First-principles data

| formula | space group | system | functional | remark | result |
|---|---|---|---|---|---|
| BiPdSbO6 | P312 | - | r²SCAN + SOC | The undoped crystal's own electrons and holes change the coefficient by 10 μV/K or more up to 10¹⁹ per cm³ at 900 K, and the second set's often at heavier doping and lower temperature too. Those values hang on the gap, and on giving electrons and holes the same relaxation time. r2SCAN usually makes a gap too narrow. HSE06 gives these bands a gap of 1.62 eV | undoped conductivity over relaxation time (600 K) 0.00083 ×10¹⁸ per Ω m s; undoped conductivity over relaxation time (900 K) 0.030 ×10¹⁸ per Ω m s |
| Ta$_4$GaC$_2$ | Cmcm | - | r2SCAN meta-GGA | - | net moment 0.00 μB per atom |
| S (sulphur) | I4/mmm | at 3 GPa | r²SCAN+D3(BJ) | - | change in volume -8.596 % |
| Pd$_6$Cu$_5$P | Immm | - | r2SCAN meta-GGA | - | mean interband ε2 from 800 to 2500 nm 40 |
| Ba$_4$Mg$_5$Y | - | (110) thin film, about 12 Å thick (on the ordered crystal's own axes), with La for the outermost Ba | DFT (PBEsol) | - | density of states within about 0.2 eV of the Fermi level 1.200 states/eV per atom |
| orthorhombic dilithium iron tetrachloride | Imma | - | r²SCAN+U shifted to the HSE06 gap | - | refractive index at 589 nm (along a) 1.76; refractive index at 589 nm (along b) 1.78; refractive index at 589 nm (along c) 1.79 |
| CuAu-ordered In$_{0.5}$Ga$_{0.5}$P | - | P-on-Ga antisite defect | r²SCAN with HSE06 band edges | - | zero phonon line (electron capture at charge +2) 0.94 eV; relaxation energy (electron capture at charge +2) 0.31 eV; mean phonon energy (electron capture at charge +2) 29 meV; lower bound on the Huang Rhys factor (electron capture at charge +2) 10.6; classical barrier to nonradiative capture (electron capture at charge +2) 0.33 eV; emission peak if radiative (electron capture at charge +2) 0.63 eV |
| rock-salt scandium mononitride | Fm$\bar{3}$m | Zn dopant on a Sc site, in the growth that favours it most | r²SCAN with HSE06 band edges | - | formation energy with Fermi level at valence band top (charge 0) 2.62 eV; formation energy with Fermi level at valence band top (charge -1) 2.63 eV |
| tetragonal RbLi2VO4 | I-42m, #121 | - | HSE06+BSE | - | binding energy of the lowest direct exciton 2.515 eV; energy of the lowest bright exciton 3.477 eV; refractive index at 589 nm with excitons 1.844 |
| BaPt2GaSi | P4/nmm | - | r2SCAN meta-GGA | - | field gradient Vzz (Ba) 3.26 ×10²¹ V/m²; field gradient's asymmetry (Ba) 0.00; quadrupole coupling size (Ba) 18.6 MHz; highest NQR line (Ba) 9.30 MHz; field gradient Vzz (Ga) -1.48 ×10²¹ V/m²; field gradient's asymmetry (Ga) 0.00 |
| Ba$_3$Ge$_4$S | Pnma | - | HSEsol | - | energy of formation -1.02 eV per atom |
| AlB2-type BaGa$_2$ | P6/mmm | - | HSEsol+SOC | - | volume 28.1 Å³ per atom |